Calculated properties

r²SCAN+rVV10 shifted to the HSE06 gap gives Tl2KFrCl8 (space group I-4) a direct optical absorption onset E_onset at 1 μm⁻¹ of 3.77 eV, a calculated onset–gap separation (E_onset − E_gap) of 0.01 eV, a direct optical absorption onset E_onset at 10 μm⁻¹ of 4.11 eV, a coefficient of direct absorption for 589 nm light of 0.00 per μm and an ideal solar cell efficiency η (thickness L = 0.5 μm, direct absorption) of 0.3 %.